First-principles data

r2SCAN gives chalcopyrite MgSiAs2 a Frohlich mass (hole) of 0.34 m_e and a Frohlich mass (electron) of 0.35 m_e.

r2SCAN gives tetragonal ReK4O5 (I4) a calculated least direct gap of 0.91 eV and a calculated band gap with spin-orbit coupling of 0.76 eV.

r2SCAN+rVV10 predicts that KFeSeS (C2) has a mean electron effective mass of 4.50 electron masses.

Experiment gives GaP (F-43m) a C44 of 71.6 GPa (cubic, single crystal, 298 K). r2SCAN+rVV10 gives zinc-blende GaP (F-43m) an elastic constant C33 of 144 GPa, an elastic constant C44 of 73.5 GPa and an elastic constant C66 of 73.5 GPa.